1. Na2BiFeO4 (P2/m): PBEsol+DMFT max. long-lived d moment (PM state) 4.772 μB, largest instantaneous d-shell moment m_inst 4.793 μB
2. hexagonal LuAgSn (P6_3mc): DFT-r2SCAN elastic stiffness C11 149 GPa, elastic stiffness C12 77.6 GPa, elastic stiffness C13 41.9 GPa, elastic stiffness C33 123 GPa, elastic stiffness C44 51.6 GPa
3. rhombohedral GeSb2Te (10-17) surface (R3m): r2SCAN+rVV10 specific surface energy 0.44 J/m2
4. monoclinic AuSe2Br (Cm): r2SCAN+rVV10 ε2^inter(0.5 eV) 2.4, ε2^inter(0.75 eV) 5.3, ε2^inter(1 eV) 12, ε2^inter(1.25 eV) 14, ε2^inter(1.5 eV) 19, ε2^inter(2 eV) 17
5. trigonal tungstic oxide (P31m): DFT-HSE06 computed minimum direct band gap 4.29 eV; vs experiment: WO3 (P21/c): smallest direct gap 3.5 eV (direct optical gap, photoelectrochemical)
6. monoclinic LaFe2Br8 (Cm): r2SCAN+U+rVV10 hole effective mass along c 10 m₀, mh* (∥ b) 16 m₀
7. OsC6N4H8Cl4 (P-1): DFT-HSE06 computed energy band gap 1.77 eV
8. orthorhombic FeZn2 (Cmcm): DFT-r2SCAN g(EF) 0.31 per eV per atom
9. tetragonal CaEuH2Cl2 (P4mm): DFT-r2SCAN splitting between the top valence band and the next same-spin band 0.00 eV
10. triclinic Rb4Ti2NH2OF15 (P1): DFT-HSE06 computed energy band gap 5.01 eV
11. trirutile Cr2WO6 (110) surface: HSE06, as a correction to r2SCAN+U+rVV10 surface ionisation potential at the HSE06 level 7.96 eV, surface hybrid-functional (HSE06) electron affinity at the most stable facet 5.15 eV
12. CdxMg1−xSe (x = 0.1875)/MgSe1−xTex (x = 0.1875) heterostructure on a (001) InP substrate: HSE06+SOC conduction band offset (MgSe0.8125Te0.1875 relative to Cd0.1875Mg0.8125Se) 0.330 eV, valence band offset (Cd0.1875Mg0.8125Se relative to MgSe0.8125Te0.1875) -0.473 eV, computed Eg(Cd0.1875Mg0.8125Se) 3.011 eV, computed Eg(MgSe0.8125Te0.1875) 2.869 eV
13. cubic Ru2MnGe (Fm-3m): DFT-r2SCAN net spin moment 0.00 Bohr magnetons per atom
14. orthorhombic Sr3MgZn (Cmcm): DFT-r2SCAN occupation n_3d per Zn atom 10, mean energy of the filled zinc 3d states measured from the Fermi level -7.04 eV
15. orthorhombic ordered In0.5Al0.5P0.5Sb0.5 (Pmmm): PET-OMAD-S (machine-learned potential) mean atomic volume 20.8 Å³/atom
16. monoclinic Ba2TiTe4 (P2_1/m): r2SCAN+rVV10 B/G 2.40, longitudinal sound velocity vL 2.77 km/s, transverse sound velocity 1.44 km/s, average sound velocity 1.61 km/s, θ_Debye 143 K, theoretical minimum κL 0.28 W/m·K
17. Ta3VSe6 (P6322): DFT-r2SCAN principal component of the electric field gradient at the vanadium site 1.30 ×10²¹ V/m², EFG asymmetry (V) 0.06, magnitude of e²qQ/h at the V site 1.64 MHz, highest V NQR frequency 0.351 MHz, principal component of the electric field gradient at the selenium site 4.64 ×10²¹ V/m², EFG asymmetry (Se) 0.22
18. monoclinic YAl3N4 (Cm), N-on-Al antisite defect (N_Al), position 2a, x/a = 0.75, y/b = 0, z/c = 0.41: r2SCAN with HSE06 band edges (remark: further charges may be stable) FWHM at room temperature of the luminescence from hole capture by a centre of charge -1 0.64 eV
19. monoclinic Tl3Hg2PaSe6 (C2/m): r2SCAN+rVV10 occupation n_5f per Pa atom 1.7, mean energy of the filled protactinium 5f states measured from the valence band edge -1.10 eV, occupation n_4p per Se atom 4.5, mean energy of the filled selenium 4p states measured from the valence band edge -2.08 eV
20. rhombohedral Li6LaAs3 (R3m), temperature: 1200: PET-MAD, by classical dynamics mean CLTE, 300 K to 1200 K (MD, universal potential) 23.1 ppm/°C
21. chalcopyrite cadmium tin phosphide, P interstitial (P_i): r2SCAN+rVV10 with HSE06 band edges (+/0) donor level above the valence band 0.91 eV, (+/0) donor level below the conduction band 0.29 eV, (0/-) acceptor level above the valence band 1.14 eV, (0/-) acceptor level below the conduction band 0.06 eV
22. tetragonal MoFe2Ni (P4/mmm): DFT-r2SCAN principal component of the electric field gradient at the molybdenum site 0.26 ×10²¹ V/m², EFG asymmetry (Mo) 0.00, magnitude of e²qQ/h at the Mo site 0.140 MHz, highest Mo NQR frequency 0.042 MHz, principal component of the electric field gradient at the iron site -1.03 ×10²¹ V/m², EFG asymmetry (Fe) 0.77
23. monoclinic Rb3Sr2SbO6 (C2/m): DFT-HSE06 computed energy band gap 3.86 eV
24. orthorhombic Zr3Co2Ir (Cmmm): DFT-r2SCAN partial DOS of Zr 4d states at EF per eV and Zr atom 0.74, partial DOS of Co 3d states at EF per eV and Co atom 0.22, partial DOS of Ir 5d states at EF per eV and Ir atom 0.36